DFT results

intermetallic BaMgNi2 in Pmma, (102)-oriented surface by DFT-r2SCAN -> surface formation energy 0.49 J m⁻²
ZrTi2Ni9 in R-3m by DFT-r2SCAN -> plasma frequency along the a axis 1.9 eV, c-axis plasma frequency 2.3 eV
P6_3/mmc La(0001)/Fd-3m Si(111) interface by r2SCAN+rVV10 with HSE06 band edges (remark: this method failed a lab check: a barrier's change between two metals on one substrate) -> n-type SBH 0.39 eV, p-type SBH 0.73 eV; vs observed: La on Si: Schottky barrier for electrons 0.4 eV (n-type), Schottky barrier for holes 0.7 eV (p-type)
molybdenum ditelluride (MoTe2) in P-6m2, electrons as charge carriers by HSE06 + spin-orbit coupling -> maximum power factor per unit relaxation time (PF/τ) at 300 K 29 ×10¹⁰ W/(m K² s), maximum power factor per unit relaxation time (PF/τ) at 600 K 64 ×10¹⁰ W/(m K² s), maximum power factor per unit relaxation time (PF/τ) at 900 K 86 ×10¹⁰ W/(m K² s)
hafnium iron germanide (HfFe6Ge6) in P6/mmm, -1.6% biaxial strain in the (10-10) plane by SCAN -> net spin moment 0.99 μB per atom
WMo3S6Se2 in Imm2, at 0.5 GPa by GFN1-xTB (tight binding) (remark: doubtful: it relaxed to a cell whose proportions differ from the given one's by over 8%) -> conduction-band effective mass 0.83 m_e
cesium yttrium telluride (CsYTe2) in R-3m by r2SCAN+rVV10 -> conduction-band effective mass 0.47 m_e
calcium yttrium palladium oxide (CaY2PdO6) in P2_1/c by DFT-r2SCAN -> single-crystal elastic constant C11 247 GPa, single-crystal elastic constant C12 125 GPa, single-crystal elastic constant C13 93.1 GPa, single-crystal elastic constant C22 270 GPa, single-crystal elastic constant C23 102 GPa, single-crystal elastic constant C33 195 GPa
inverse spinel nickel gallate in P4_122 by r2SCAN+U -> volumetric mass density 6.16 g/cm^3, energy relative to competing phases -45 meV per atom
intermetallic Mg2Pd8Ga in C2/m by DFT-r2SCAN -> V_zz at the Mg nucleus -0.42 ×10²¹ V/m², asymmetry parameter η of the Mg EFG tensor 0.34, magnitude of e²qQ/h at the Mg site 2.03 MHz, highest Mg NQR frequency 0.597 MHz, V_zz at the Ga nucleus -3.24 ×10²¹ V/m², asymmetry parameter η of the Ga EFG tensor 0.72
AuZnBi in R-3m by DFT-HSE06 -> calculated SOC-corrected band gap 0.00 eV
Ba6As2NS in P2_1/c by r2SCAN+rVV10 -> Ba-5d N(E_F) per eV per Ba atom 0.33, As-4s N(E_F) per eV per As atom 0.015, As-4p N(E_F) per eV per As atom 0.10, N-2p N(E_F) per eV per N atom 0.042, S-3p N(E_F) per eV per S atom 0.037